DFT results

| Crystal | Symmetry | Functional | Result |
|---|---|---|---|
| TlY(AsO4)2 | No. 119 | r²SCAN | EFG Vzz (Tl) -4.09 ×10²¹ V/m²; quadrupole asymmetry parameter for thallium 0.00; EFG Vzz (Y) -2.00 ×10²¹ V/m²; quadrupole asymmetry parameter for yttrium 0.00 |
| KDyP4O12 | No. 15 | r²SCAN | EFG Vzz (K) -1.45 ×10²¹ V/m²; quadrupole asymmetry parameter for potassium 0.34; magnitude of the K quadrupole coupling constant 2.11 MHz; frequency of the uppermost K NQR line 1.08 MHz |
| K3La3CeS8 | No. 166 | r2SCAN+rVV10 | EFG Vzz (K) -1.24 ×10²¹ V/m²; quadrupole asymmetry parameter for potassium 0.08; magnitude of the K quadrupole coupling constant 1.81 MHz; frequency of the uppermost K NQR line 0.908 MHz; EFG Vzz (La) 7.78 ×10²¹ V/m²; quadrupole asymmetry parameter for lanthanum 0.28 |
| BiCo3O8 | No. 12 | r2SCAN+U | EFG Vzz (Bi) -44.2 ×10²¹ V/m²; quadrupole asymmetry parameter for bismuth 0.04; magnitude of the Bi quadrupole coupling constant 451 MHz; frequency of the uppermost Bi NQR line 75.1 MHz |
| Y3RhPt2Zn2Sn | No. 38 | r²SCAN | EFG Vzz (Rh) -4.77 ×10²¹ V/m²; quadrupole asymmetry parameter for rhodium 0.53; EFG Vzz (Zn) 1.73 ×10²¹ V/m²; quadrupole asymmetry parameter for zinc 0.62; magnitude of the Zn quadrupole coupling constant 5.10 MHz; frequency of the uppermost Zn NQR line 1.44 MHz |
| Al(OH)2At·2H2O | No. 15 | r2SCAN+rVV10 | EFG Vzz (Al) -1.51 ×10²¹ V/m²; quadrupole asymmetry parameter for aluminum 0.51; magnitude of the Al quadrupole coupling constant 5.34 MHz; frequency of the uppermost Al NQR line 1.53 MHz; EFG Vzz (At) 13.0 ×10²¹ V/m²; quadrupole asymmetry parameter for astatine 0.39 |
| NaCuHfSeS2 | No. 63 | r²SCAN | EFG Vzz (Na) 0.30 ×10²¹ V/m²; quadrupole asymmetry parameter for sodium 0.04; magnitude of the Na quadrupole coupling constant 0.758 MHz; frequency of the uppermost Na NQR line 0.379 MHz; EFG Vzz (Cu) 1.29 ×10²¹ V/m²; quadrupole asymmetry parameter for copper 0.37 |
| Ca3Y2ScSe6 | No. 12 | r²SCAN | EFG Vzz (Y) -0.26 ×10²¹ V/m²; quadrupole asymmetry parameter for yttrium 0.18; EFG Vzz (Sc) -0.34 ×10²¹ V/m²; quadrupole asymmetry parameter for scandium 0.20; magnitude of the Sc quadrupole coupling constant 1.83 MHz; frequency of the uppermost Sc NQR line 0.390 MHz |